Simulation summary

With r2SCAN+U, we obtain for Mn2(PO4)F (No. 15) a mean Bader charge (Mn) of 1.62 e, a mean Bader charge (P) of 3.88 e, a mean Bader charge (O) of -1.57 e and a mean Bader charge (F) of -0.85 e.